DFT results

With HSE06+D3(BJ), we obtain for TaNb3Se2 (space group P4mm) (-3% biaxial strain in the (001) plane) a DOS within ~0.2 eV of EF of 0.365 states/eV per atom, a strain energy of 45.63 meV atom⁻¹ and a ⟨σ∥⟩ (tension positive) of -14.72 GPa. With r2SCAN, we obtain for orthorhombic PtNi2Zr (space group Cmcm, #63) a Vzz at the Zr nucleus of -3.14 ×10²¹ V/m², an electric field gradient asymmetry η at the zirconium nucleus of 0.32, a modulus of the zirconium nuclear quadrupole coupling e²Qq/h of 13.4 MHz, a highest-frequency Zr NQR line of 3.93 MHz, a Vzz at the Ni nucleus of 2.93 ×10²¹ V/m² and an electric field gradient asymmetry η at the nickel nucleus of 0.73. Calculations on La2Rh2Si (space group C2/c) with r2SCAN yield an intensity reflection coefficient at 450 nm of 50 %, an intensity reflection coefficient at 550 nm of 50 %, an intensity reflection coefficient at 633 nm of 53 % and an intensity reflection coefficient at 650 nm of 54 %. With r2SCAN, we obtain for orthorhombic PtSc2Si3 (space group Fmmm, #69) an electronic DOS at the Fermi energy of 0.47 per eV per atom. With r²SCAN+rVV10, we obtain for monoclinic Bi3In2Ca (space group C2/c, #15) a width of the hyperbolic frequency range of 0.00 eV and a mean imaginary part of the interband dielectric function from 800 to 2500 nm of 75. Calculations on rhombohedral Ac3YK4O8 (space group R-3m, #166) with r²SCAN shifted to the HSE06 gap yield an E_onset (direct absorption, α = 1/μm) of 4.82 eV, a calculated optical absorption onset relative to Eg of 0.38 eV, an E_onset (direct absorption, α = 10/μm) of 5.38 eV, an α at 589 nm (direct transitions only) of 0.00 per μm and a photovoltaic efficiency limit of a 0.5 μm film from direct optical transitions of 0.0 %. With r2SCAN, we obtain for ErCu2In (space group Fm-3m) a shear modulus G of 46.5 GPa, an E of 121 GPa, a Poisson coefficient of 0.30, a mass density of 9.75 g/cc, a hydrostatic bulk modulus of 99.2 GPa and an A^U of 0.34. With r2SCAN, we obtain for tetragonal Ir2NbTaLa (space group I-4m2, #119) an ε2^inter(0.5 eV) of 22, an ε2^inter(0.75 eV) of 27, an ε2^inter(1 eV) of 20, an ε2^inter(1.25 eV) of 20, an ε2^inter(1.5 eV) of 18 and an ε2^inter(2 eV) of 23.